r²SCAN predicts that triclinic Cr2Fe [P-1, #2] has an energy above hull of 263 meV/atom, a cohesive energy of 3.62 eV/atom, a states at Fermi level of 0.55 per eV per atom, an unenhanced Sommerfeld coefficient of 3.90 mJ/(mol K²) and a density of 6.86 g/cm³.

r²SCAN predicts that orthorhombic AgAs [P2_12_12_1, #19] has an energy above hull of 89 meV/atom, a cohesive energy of 2.78 eV/atom, a states at Fermi level of 0.06 per eV per atom, an unenhanced Sommerfeld coefficient of 0.28 mJ/(mol K²) and a density of 7.41 g/cm³.

r²SCAN gives tetragonal Sr2Rh3AgSn4 [P-4m2, #115] an energy above hull of 52 meV/atom, a cohesive energy of 4.15 eV/atom, a states at Fermi level of 0.57 per eV per atom, an unenhanced Sommerfeld coefficient of 13.5 mJ/(mol K²), a density of 7.72 g/cm³ and a formation energy with spin-orbit coupling of -0.566 eV/atom.

r²SCAN gives rhombohedral Rh4AlSi3 [R3, #146] an energy above hull of 55 meV/atom, a cohesive energy of 5.79 eV/atom, a states at Fermi level of 0.60 per eV per atom, an unenhanced Sommerfeld coefficient of 11.28 mJ/(mol K²) and a density of 8.30 g/cm³.

r²SCAN predicts that hexagonal LaPd4B [P6/mmm, #191] has an energy above hull of 0.0 meV/atom, a cohesive energy of 5.09 eV/atom, a states at Fermi level of 0.30 per eV per atom, an unenhanced Sommerfeld coefficient of 4.26 mJ/(mol K²) and a density of 9.62 g/cm³.

PBEsol+DMFT predicts that Hf4PtPd [P4/mmm] (+1.5% biaxial strain in the (001) plane) has an electronic heat capacity coefficient γ of 7.902 mJ/(mol K²).

r²SCAN predicts that Zr3InS [Cmcm] has an energy above hull of 8 meV/atom, a cohesive energy of 5.44 eV/atom, a states at Fermi level of 0.58 per eV per atom, an unenhanced Sommerfeld coefficient of 6.85 mJ/(mol K²) and a density of 6.61 g/cm³.

Measurements on HfN (Fm-3m) find a heat capacity of 40.4 J/(mol K). r²SCAN, harmonic, at constant volume predicts that rocksalt hafnium mononitride (HfN) [Fm-3m, #225] has a harmonic heat capacity at 298 K by r2SCAN of 39.8 J/(mol K).

GGA-PBEsol predicts that monoclinic SbB3O6 [C2, #5] has a lowest optical phonon at the zone centre (negative if imaginary) of 133.9 cm⁻¹, a mean electronic relative permittivity of 3.461, a mean linear thermal expansion coefficient at 300 K of 10.86 10⁻⁶/K, a mean Grüneisen parameter at 300 K of 0.469, a heat capacity at constant pressure at 300 K of 143.2 J/(mol K) and an entropy at 298.15 K of 143.1 J/(mol K).

r²SCAN predicts that orthorhombic TbCoSi2 [Cmcm, #63] has an energy above hull of 0.0 meV/atom, a states at Fermi level of 0.44 per eV per atom, an unenhanced Sommerfeld coefficient of 4.16 mJ/(mol K²) and a density of 7.05 g/cm³.

PBEsol+DMFT gives the (11-20) surface of MoRu2Co [P-6m2] (5.4 Å film) an electronic heat capacity coefficient γ of 50.56 mJ/(mol K²).

GGA-PBEsol predicts that MgLaYAl [F-43m] has a lowest optical phonon at the zone centre (negative if imaginary) of 140.4 cm⁻¹, a mean linear thermal expansion coefficient at 300 K of 12.27 10⁻⁶/K, a mean Grüneisen parameter at 300 K of 1.210, a heat capacity at constant pressure at 300 K of 98.04 J/(mol K) and an entropy at 298.15 K of 147.20 J/(mol K).

r²SCAN+rVV10 predicts that orthorhombic Ba3AlSb3 [Cmce, #64] has an isochoric heat capacity (50 K) of 96.6 J/(mol K), an isochoric heat capacity (100 K) of 140.0 J/(mol K), an isochoric heat capacity (200 K) of 163.1 J/(mol K), an isochoric heat capacity (298 K) of 169.4 J/(mol K), an isochoric heat capacity (600 K) of 172.9 J/(mol K) and an isochoric heat capacity (1000 K) of 174.3 J/(mol K).

r²SCAN+rVV10 predicts that amorphous AlLaON (30.6 at.% Al, 11.3 at.% La, 48.2 at.% O and 9.9 at.% N) (remark: a learned potential made the glass) has a vibrational entropy at 300 K of 2.03 k_B per atom and a zero-point energy of 80.3 meV/atom.

r²SCAN gives Ti6Ni5Pt [P-1] an energy above hull of 42 meV/atom, a cohesive energy of 5.23 eV/atom, a states at Fermi level of 0.79 per eV per atom, an unenhanced Sommerfeld coefficient of 22.3 mJ/(mol K²), a density of 7.79 g/cm³ and a formation energy with spin-orbit coupling of -0.479 eV/atom.

r²SCAN predicts that monoclinic Sr3Ag4In7 [C2/m, #12] has an energy above hull of 25 meV/atom, a cohesive energy of 2.79 eV/atom, a states at Fermi level of 0.43 per eV per atom, an unenhanced Sommerfeld coefficient of 14.1 mJ/(mol K²) and a density of 6.98 g/cm³.